DFT results

| formula | space group | case | theory | result | observed |
|---|---|---|---|---|---|
| YZnGe | P6_3/mmc, No. 194 | - | r2SCAN, from the Fermi surface | mean free-carrier plasma frequency ω_pl 2.62 eV | - |
| Hf4GaAlC2 | P-6m2, No. 187 | - | DFT-r2SCAN | D_calc 10.58 g/cm^3; formation energy with respect to competing phases 26 meV atom⁻¹; cohesive energy (E_coh) 6.70 eV/atom; density of states at the Fermi level 0.27 per eV per atom | - |
| ordered PtGe0.5Si0.5 | P4/mmm, No. 123 | - | DFT-r2SCAN | lowest q = 0 optical phonon frequency ν_opt (minus sign if imaginary) -68.24 cm^-1 | - |
| Ta2VWC2 | P3m1, No. 156 | - | DFT-PBEsol | ρλ perpendicular to the c-axis 13.01 10⁻¹⁶ Ω m²; product of resistivity and electron mean free path along the c direction 12.76 10⁻¹⁶ Ω m²; Poisson's ratio ν_H in the Hill approximation 0.280; polycrystalline longitudinal sound velocity 5.799 km/s; polycrystalline shear wave velocity 3.204 km/s; Debye temperature from elastic constants 457.3 K | - |
| NaMnBi | P4/nmm | - | DFT-r2SCAN | D_calc 6.05 g/cm^3; formation energy with respect to competing phases -98 meV atom⁻¹; cohesive energy (E_coh) 2.55 eV/atom | - |
| Tl2AcInTe4 | I-42m, No. 121 | - | r2SCAN+rVV10 | incompressibility 30 GPa | - |
| tetragonal spinel MnV2O4 | I4_1/a, No. 88 | u: 6.4, double counting: following, kelvin: 600 | PBEsol+DMFT at 600 K with U = 6.4 eV, paramagnetic | charge gap of the paramagnetic DMFT solution 1.0 eV; maximum persistent local magnetic moment along one axis in the paramagnetic state (DMFT) 4.8 μ_B; largest DMFT instantaneous local moment m_inst along the spin quantisation axis 4.83 μ_B | - |
| Li2SrGeS4 | I-42m, No. 121 | - | G0W0 from r2SCAN | minimum direct G0W0 band gap (r2SCAN starting point) 4.05 eV; r2SCAN-based G0W0 direct–fundamental gap difference 0.00 eV | band gap 3.75 eV (tetragonal) |
| NaLi2Sb | Fm-3m, No. 225 | - | DFT-HSE06 | computed smallest direct gap 2.41 eV; computed E_g^SOC 1.01 eV | - |
| Eu(OH)2Br | P2_1/m, No. 11 | - | r2SCAN+rVV10 | D_calc 5.72 g/cm^3; formation energy with respect to competing phases -43 meV atom⁻¹; cohesive energy (E_coh) 4.33 eV/atom; density of states at the Fermi level 0.28 per eV per atom | - |
| Tl2Au4Se3 | Pmmn, No. 59 | gap: HSE06, wavelength: 589, thickness: 500 | PBE with spin-orbit coupling, by independent particles and with the shift to HSE06's gap, at long wavelengths | index of refraction n(λ → ∞) at the independent-particle level with spin-orbit effects 3.65; independent-particle birefringence in the long-wavelength limit including SOC 0.293 | - |
| NaAg4 | P2_1/m, No. 11 | - | DFT-r2SCAN | D_calc 7.06 g/cm^3; formation energy with respect to competing phases 86 meV atom⁻¹; cohesive energy (E_coh) 2.47 eV/atom; density of states at the Fermi level 0.27 per eV per atom | - |